First-principles data

When Zr6NbIn [Pm-3] is calculated with r2SCAN meta-GGA, the elastic shear modulus is 32.4 GPa, the elastic modulus (E) is 87.8 GPa, the Poisson coefficient is 0.36, the ρ_calc is 7.06 g/cc, the bulk modulus (K) is 101 GPa and the A^U is 0.07.